DFT results

| Formula | Space group | Method | Result |
|---|---|---|---|
| Sr8As5Br | No. 82 | HSE06 with spin-orbit coupling where it matters, at 300 K | HSE06 density-of-states hole mass m_dh 0.65 m_0; conduction-band DOS effective mass from HSE06 0.23 m_0 |
| CaMg2AsP | P3m1 | HSE06 with spin-orbit coupling where it matters, at 300 K | HSE06 density-of-states hole mass m_dh 0.59 m_0 |
| AlGeP | No. 156 | HSE06 with spin-orbit coupling where it matters, at 300 K | HSE06 density-of-states hole mass m_dh 0.46 m_0 |